First-principles data

According to DFT-r2SCAN, the (100) surface of calciborite (CaB2O4) (Pccn) (ending in CaO (out of CaO3) over B, 2 O (out of CaO3), B2O2 and CaO3) (remark: The electron affinity lies outside the usual range, so it may be wrong) has an energy of filled surface states above the top of the valence band of 0.35 eV and an isotropic surface stress f (tensile positive) of 0.4 N/m.